BaSrNiGe (space group R3m) | hybrid DFT (HSE06) | theoretical Eg: 0.0 eV
AlLaNiPt (space group R3m, no. 160) | vdW-DF-cx | theoretical Eg: 0.0 eV
UO3 (space group P212121), (100) surface, 7.8 Å film | DFT (PBEsol) | theoretical Eg: 1.7 eV [expt.: bulk UO3 (phase not stated): band gap = 2.3 eV]
Ga3P2As (space group P63mc) | TM | theoretical Eg: 1.2 eV
HgZn4S5 (space group I-4) | DD-r2SCANH+SOC | theoretical Eg: 2.9 eV
garnet-type Ge3O12Sr3Y2 | hybrid DFT (HSE06) | theoretical Eg: 5.0 eV
TiNb2 (space group Cmmm) | PBEsol+DMFT | theoretical Eg: 0.0 eV
Hg3S2Se (space group C2, no. 5) | hybrid DFT (HSE06) | theoretical Eg: 2.1 eV